{"compound": "Ir2 Rh1 Zr4", "space_group": "R-3m", "method": "r2SCAN meta-GGA", "E_hull [meV per atom]": 70, "E_coh per atom [eV/atom]": 6.86, "D(EF) [per eV per atom]": 0.71, "unrenormalised electronic heat capacity coefficient [mJ/(mol K²)]": 11.76, "ρ [g/cc]": 10.33, "DFT+SOC formation energy [eV/atom]": -0.801}